| Crystal | Symmetry | Case | Method | Remark | Result |
|---|---|---|---|---|---|
| Sr$_2$InTaO$_6$ | #14 | nickel dopant on a tantalum site, in the growth limit that most favours this defect | r²SCAN with HSE06 band edges | - | formation energy E$_f$ of the defect with charge +2 for a Fermi level at the top of the valence band 0.52 eV; formation energy E$_f$ of the defect with charge +1 for a Fermi level at the top of the valence band 1.33 eV; formation energy E$_f$ of the defect with charge 0 for a Fermi level at the top of the valence band 2.16 eV; formation energy E$_f$ of the defect with charge -1 for a Fermi level at the top of the valence band 3.40 eV; formation energy E$_f$ of the defect with charge -2 for a Fermi level at the top of the valence band 6.19 eV; formation energy E$_f$ of the defect with charge -3 for a Fermi level at the top of the valence band 9.23 eV |
| SrAl$_4$O$_7$ | #15 | lanthanum dopant on a strontium site, in the growth limit that most favours this defect | r²SCAN with HSE06 band edges | further charges may be stable | formation energy E$_f$ of the defect with charge +1 for a Fermi level at the top of the valence band -3.88 eV |
| Mg$_3$As$_2$ | #206 | native arsenic interstitial, in the growth limit that most favours this defect | r²SCAN with HSE06 band edges | further charges may be stable | formation energy E$_f$ of the defect with charge +3 for a Fermi level at the top of the valence band 0.28 eV; formation energy E$_f$ of the defect with charge +2 for a Fermi level at the top of the valence band 0.71 eV; formation energy E$_f$ of the defect with charge +1 for a Fermi level at the top of the valence band 1.22 eV; formation energy E$_f$ of the defect with charge 0 for a Fermi level at the top of the valence band 1.83 eV; formation energy E$_f$ of the defect with charge -1 for a Fermi level at the top of the valence band 2.94 eV; formation energy E$_f$ of the defect with charge -2 for a Fermi level at the top of the valence band 5.92 eV |
| BaY2O4 | Pnma | Cl on O's site, site 4c at 0.38 0.25 0.52, in the growth that favours it most | r²SCAN with HSE06 band edges | further charges may be stable | formation energy E$_f$ of the defect with charge +1 for a Fermi level at the top of the valence band -1.75 eV; formation energy E$_f$ of the defect with charge 0 for a Fermi level at the top of the valence band 3.06 eV |
| YBiO$_3$ | #161 | interstitial hydrogen atom, in the growth limit that most favours this defect | r²SCAN with HSE06 band edges | further charges may be stable | formation energy E$_f$ of the defect with charge +1 for a Fermi level at the top of the valence band -1.53 eV; formation energy E$_f$ of the defect with charge -1 for a Fermi level at the top of the valence band 4.37 eV |
| SnTe | Pnma | Sb on Te's site, in the growth that favours it most | r²SCAN+rVV10 with HSE06 band edges | - | formation energy E$_f$ of the defect with charge +1 for a Fermi level at the top of the valence band 1.16 eV; formation energy E$_f$ of the defect with charge 0 for a Fermi level at the top of the valence band 0.62 eV; formation energy E$_f$ of the defect with charge -1 for a Fermi level at the top of the valence band 0.63 eV |
| KF·2H$_2$O | #26 | barium dopant on a potassium site, in the growth limit that most favours this defect | r²SCAN+rVV10 with HSE06 band edges | further charges may be stable | formation energy E$_f$ of the defect with charge +1 for a Fermi level at the top of the valence band -3.00 eV |
| AlTaO$_4$ | #109 | iron dopant on a tantalum site, in the growth limit that most favours this defect | r²SCAN with HSE06 band edges | - | formation energy E$_f$ of the defect with charge +1 for a Fermi level at the top of the valence band 2.11 eV; formation energy E$_f$ of the defect with charge 0 for a Fermi level at the top of the valence band 2.03 eV; formation energy E$_f$ of the defect with charge -1 for a Fermi level at the top of the valence band 3.42 eV; formation energy E$_f$ of the defect with charge -2 for a Fermi level at the top of the valence band 5.20 eV; formation energy E$_f$ of the defect with charge -3 for a Fermi level at the top of the valence band 9.30 eV |
| Ba$_4$Ga$_2$O$_7$ | #14 | tin dopant on a gallium site, Wyckoff 4e, fractional coordinates (0.07, 0.07, 0.2), defect formation energy minimized over allowed chemical potentials | r²SCAN with HSE06 band edges | further charges may be stable | formation energy E$_f$ of the defect with charge +1 for a Fermi level at the top of the valence band -1.81 eV; formation energy E$_f$ of the defect with charge -1 for a Fermi level at the top of the valence band 4.66 eV |
| Sr$_2$Al$_2$O$_5$ | #46 | fluorine dopant on an oxygen site, Wyckoff position 8c at (0.14, 0.05, 0.49), growth conditions giving the defect its lowest formation energy | r²SCAN with HSE06 band edges | further charges may be stable | formation energy E$_f$ of the defect with charge +1 for a Fermi level at the top of the valence band -2.57 eV |
| SrAl$_2$S$_4$ | #70 | strontium-site vacancy, 8b lattice site, (x, y, z) = (0.12, 0.12, 0.62), growth limit where this defect forms most easily | r²SCAN with HSE06 band edges | further charges may be stable | formation energy E$_f$ of the defect with charge +3 for a Fermi level at the top of the valence band 1.73 eV; formation energy E$_f$ of the defect with charge 0 for a Fermi level at the top of the valence band 2.75 eV; formation energy E$_f$ of the defect with charge -1 for a Fermi level at the top of the valence band 3.72 eV; formation energy E$_f$ of the defect with charge -2 for a Fermi level at the top of the valence band 5.11 eV |
| orthorhombic GeS | - | native germanium interstitial, in the growth limit that most favours this defect | r²SCAN+rVV10 with HSE06 band edges | further charges may be stable | formation energy E$_f$ of the defect with charge +4 for a Fermi level at the top of the valence band 1.21 eV; formation energy E$_f$ of the defect with charge +3 for a Fermi level at the top of the valence band 1.53 eV; formation energy E$_f$ of the defect with charge +2 for a Fermi level at the top of the valence band 1.20 eV; formation energy E$_f$ of the defect with charge +1 for a Fermi level at the top of the valence band 1.94 eV; formation energy E$_f$ of the defect with charge 0 for a Fermi level at the top of the valence band 2.57 eV |
| La$_2$Cu$_2$O$_2$TeS | #99 | manganese dopant on a copper site, in the growth limit that most favours this defect | r²SCAN with HSE06 band edges | - | formation energy E$_f$ of the defect with charge 0 for a Fermi level at the top of the valence band 1.45 eV; formation energy E$_f$ of the defect with charge -1 for a Fermi level at the top of the valence band 3.44 eV; formation energy E$_f$ of the defect with charge -2 for a Fermi level at the top of the valence band 5.81 eV |
| cooperite (PtS) | - | phosphorus dopant on a sulfur site, in the growth limit that most favours this defect | r²SCAN with HSE06 band edges | further charges may be stable | formation energy E$_f$ of the defect with charge -1 for a Fermi level at the top of the valence band 1.42 eV |
| Li$_4$P$_2$S$_6$ | #164 | phosphorus-site vacancy, 2d (1/3, 2/3, z) with z = 0.82, growth limit where the defect's ΔH$_f$ is lowest | r²SCAN with HSE06 band edges | further charges may be stable | formation energy E$_f$ of the defect with charge +3 for a Fermi level at the top of the valence band 0.49 eV; formation energy E$_f$ of the defect with charge +2 for a Fermi level at the top of the valence band 0.25 eV; formation energy E$_f$ of the defect with charge +1 for a Fermi level at the top of the valence band -0.21 eV; formation energy E$_f$ of the defect with charge 0 for a Fermi level at the top of the valence band 2.04 eV; formation energy E$_f$ of the defect with charge -1 for a Fermi level at the top of the valence band 4.20 eV |
| Ag2VO2(AsO4) | P-1 | F on O's site, site 2i at 0.17 1.0 0.26, in the growth that favours it most | r²SCAN with HSE06 band edges | - | formation energy E$_f$ of the defect with charge +1 for a Fermi level at the top of the valence band -0.64 eV; formation energy E$_f$ of the defect with charge 0 for a Fermi level at the top of the valence band 1.49 eV; formation energy E$_f$ of the defect with charge -1 for a Fermi level at the top of the valence band 3.00 eV |
| InGa$_3$N$_4$ | #156 | holmium dopant on an indium site, host decomposition products as atomic reservoirs | r²SCAN with HSE06 band edges | - | formation energy E$_f$ of the defect with charge 0 for a Fermi level at the top of the valence band 0.93 eV |
| MgCd$_4$S$_5$ | #82 | cerium dopant on a cadmium site, in the growth limit that most favours this defect | r²SCAN+rVV10 with HSE06 band edges | further charges may be stable | formation energy E$_f$ of the defect with charge +2 for a Fermi level at the top of the valence band -0.59 eV; formation energy E$_f$ of the defect with charge +1 for a Fermi level at the top of the valence band -0.48 eV |
| Ba2Ge2Te5 | Pna21 | Te vacancy, site 4a at 0.08 0.7 0.55, in the growth that favours it most | r²SCAN+rVV10 with HSE06 band edges | further charges may be stable; From another starting structure this defect rearranged the whole cell, so a lower form exists, its energies are upper limits, and its levels may be wrong | formation energy E$_f$ of the defect with charge +2 for a Fermi level at the top of the valence band -0.05 eV; formation energy E$_f$ of the defect with charge +1 for a Fermi level at the top of the valence band 1.02 eV; formation energy E$_f$ of the defect with charge 0 for a Fermi level at the top of the valence band 0.79 eV |
| Ca$_4$AsPO | #107 | oxygen-site vacancy, in the growth limit that most favours this defect | r²SCAN with HSE06 band edges | further charges may be stable | formation energy E$_f$ of the defect with charge +2 for a Fermi level at the top of the valence band -0.99 eV; formation energy E$_f$ of the defect with charge +1 for a Fermi level at the top of the valence band -0.91 eV; formation energy E$_f$ of the defect with charge 0 for a Fermi level at the top of the valence band 0.52 eV |
| cubic CaF$_2$ | - | oxygen dopant on a fluorine site, in the growth limit that most favours this defect | r²SCAN with HSE06 band edges | - | formation energy E$_f$ of the defect with charge +3 for a Fermi level at the top of the valence band -0.65 eV; formation energy E$_f$ of the defect with charge +1 for a Fermi level at the top of the valence band -0.22 eV; formation energy E$_f$ of the defect with charge 0 for a Fermi level at the top of the valence band 1.66 eV; formation energy E$_f$ of the defect with charge -1 for a Fermi level at the top of the valence band 5.82 eV |
| BaGa$_2$Se$_4$ | #66 | selenium-site vacancy, Wyckoff position 8l (0.24, 0.91, 0), growth limit with the lowest defect formation energy | r²SCAN+rVV10 with HSE06 band edges | - | formation energy E$_f$ of the defect with charge +2 for a Fermi level at the top of the valence band -0.51 eV; formation energy E$_f$ of the defect with charge +1 for a Fermi level at the top of the valence band 0.38 eV; formation energy E$_f$ of the defect with charge 0 for a Fermi level at the top of the valence band 1.48 eV; formation energy E$_f$ of the defect with charge -1 for a Fermi level at the top of the valence band 4.10 eV; formation energy E$_f$ of the defect with charge -2 for a Fermi level at the top of the valence band 6.85 eV |
| BaSc$_2$Te$_4$ | #62 | native barium interstitial, in the growth limit that most favours this defect | r²SCAN+rVV10 with HSE06 band edges | further charges may be stable | formation energy E$_f$ of the defect with charge +2 for a Fermi level at the top of the valence band 2.29 eV; formation energy E$_f$ of the defect with charge +1 for a Fermi level at the top of the valence band 3.24 eV; formation energy E$_f$ of the defect with charge 0 for a Fermi level at the top of the valence band 4.26 eV |
| Bi(HSeO$_3$)(SeO$_3$) | #9 | tin dopant on a bismuth site, in the growth limit that most favours this defect | r²SCAN+rVV10 with HSE06 band edges | - | formation energy E$_f$ of the defect with charge 0 for a Fermi level at the top of the valence band 1.95 eV; formation energy E$_f$ of the defect with charge -1 for a Fermi level at the top of the valence band 4.17 eV |
| Cu$_2$CdGeSe$_2$S$_2$ | #5 | nitrogen dopant on a sulfur site, in the growth limit that most favours this defect | r²SCAN with HSE06 band edges | - | formation energy E$_f$ of the defect with charge 0 for a Fermi level at the top of the valence band 3.08 eV; formation energy E$_f$ of the defect with charge -1 for a Fermi level at the top of the valence band 3.16 eV |
| Cd$_2$B$_2$O$_5$ | #2 | indium dopant on a cadmium site, 2i site at (0.25, 0.78, 0.63), under the growth conditions most favorable for the defect | r²SCAN with HSE06 band edges | - | formation energy E$_f$ of the defect with charge +1 for a Fermi level at the top of the valence band -2.62 eV; formation energy E$_f$ of the defect with charge -1 for a Fermi level at the top of the valence band 5.66 eV |
| La4N2Se3 | C2/c | interstitial N, in the growth that favours it most | r²SCAN+rVV10 with HSE06 band edges | further charges may be stable | formation energy E$_f$ of the defect with charge -3 for a Fermi level at the top of the valence band 8.03 eV |
| Cu2CdSiTe2Se2 | Fmm2 | Cd vacancy, in the growth that favours it most | r²SCAN+rVV10 with HSE06 band edges | - | formation energy E$_f$ of the defect with charge 0 for a Fermi level at the top of the valence band 1.47 eV; formation energy E$_f$ of the defect with charge -1 for a Fermi level at the top of the valence band 1.51 eV; formation energy E$_f$ of the defect with charge -2 for a Fermi level at the top of the valence band 1.69 eV |
| Cu$_2$P$_7$ | #12 | carbon dopant on a phosphorus site, Wyckoff site 8j, x = 0.12, y = 0.34, z = 0.17, optimal growth conditions for forming the defect | r²SCAN with HSE06 band edges | - | formation energy E$_f$ of the defect with charge 0 for a Fermi level at the top of the valence band 2.10 eV; formation energy E$_f$ of the defect with charge -1 for a Fermi level at the top of the valence band 2.15 eV |
| Sb2TeSe2 | R3m | interstitial Te, in the growth that favours it most | r²SCAN+rVV10 with HSE06 band edges | further charges may be stable | formation energy E$_f$ of the defect with charge -2 for a Fermi level at the top of the valence band 3.31 eV |
| Ca$_4$(CN$_2$)N$_2$ | #62 | sodium dopant on a calcium site, Wyckoff position 4c at (0.38, 0.25, 0.88), growth conditions giving the defect its lowest formation energy | r²SCAN with HSE06 band edges | further charges may be stable | formation energy E$_f$ of the defect with charge +2 for a Fermi level at the top of the valence band 0.40 eV; formation energy E$_f$ of the defect with charge +1 for a Fermi level at the top of the valence band 1.75 eV; formation energy E$_f$ of the defect with charge 0 for a Fermi level at the top of the valence band 1.44 eV; formation energy E$_f$ of the defect with charge -1 for a Fermi level at the top of the valence band 2.27 eV |
| δ′-SrSiO3 | P21/c | La on Sr's site, site 4e at 0.26 0.59 0.34, in the growth that favours it most | r²SCAN with HSE06 band edges | further charges may be stable | formation energy E$_f$ of the defect with charge +1 for a Fermi level at the top of the valence band -3.90 eV |